When orthorhombic IrO5Sb2 (Pmmn) is calculated with r2SCAN+rVV10, the formation energy is -1.13 eV/atom. When hexagonal BFe2O12P3 (P6_3/m) is calculated with DFT (LDA), the formation energy is -2.22 eV/atom. We ran DFT (r2SCAN) on orthorhombic AlNi2Y2 (Cmmm) and found that its formation energy is -0.47 eV/atom. We ran DFT (r2SCAN) on InGaSe2I2 (Cm) (remark: doubtful: it includes the strain energy of another functional's geometry) and found that its formation energy is -0.72 eV/atom. When hexagonal HfN (P-62m) is calculated with DFT (r2SCAN) (remark: doubtful), the formation energy is -1.64 eV/atom. Experimentally, HfN (Fm-3m) has a formation enthalpy of -374 kJ/mol (298 K). When orthorhombic NbSnTa14 (Cmmm) is calculated with DFT (r2SCAN), the formation energy is -0.02 eV/atom. When orthorhombic Hf5N10Sc2Ti2 (Cmcm) is calculated with DFT (r2SCAN), the formation energy is -1.97 eV/atom. When Na4BaBi2 (R-3m) is calculated with PBEsol+D3(BJ), the formation energy is -0.58 eV/atom. When cubic NiPb4S4 (P-43m) is calculated with DFT (r2SCAN), the formation energy is -0.48 eV/atom. When rhombohedral N5SiW3 (R3m) is calculated with DFT (r2SCAN), the formation energy is -0.59 eV/atom. When TaMoV2C2 (Pm) is calculated with r2SCAN+rVV10, the formation energy is -0.52 eV/atom. When orthorhombic STe2Y2 (Immm) is calculated with r2SCAN+rVV10, the formation energy is -1.86 eV/atom. We ran DFT (r2SCAN) on Ti4CuAg (P4/mmm) and found that its formation energy is -0.08 eV/atom. We ran DFT (r2SCAN) on Sc2HfPt2 (P4/mbm) and found that its formation energy is -1.01 eV/atom. When trigonal NbS3SeSn (P3m1) is calculated with MS-PBEl (remark: doubtful: it includes the strain energy of another functional's geometry), the formation energy is -0.56 eV/atom. We ran hybrid DFT (HSE06) on CsBa2SnS4Cl (P21/c) and found that its formation energy is -1.72 eV/atom. When cubic NiSbSn (F-43m) is calculated with hybrid DFT (HSE06), the formation energy is -0.13 eV/atom. When ZrVCN (Pmma) is calculated with DFT (PBEsol), the formation energy is -0.96 eV/atom. When trigonal Ge6N4O9Sr3 (P3) is calculated with DFT (r2SCAN), the formation energy is -1.73 eV/atom. When Bi2Se3S (Cm) is calculated with r2SCAN+D3(BJ), the formation energy is -0.37 eV/atom. When rhombohedral CoCu2Ni (R3m) is calculated with DFT (r2SCAN), the formation energy is 0.05 eV/atom. We ran DFT (r2SCAN) on monoclinic In2O8Rh3 (C2/m) and found that its formation energy is -1.23 eV/atom. When tetragonal Ga4PtRu2 (I4/mmm) is calculated with DFT (PBEsol), the formation energy is -0.38 eV/atom. We ran DFT (r2SCAN) on tetragonal BeBiNa (P4/nmm) and found that its formation energy is -0.09 eV/atom.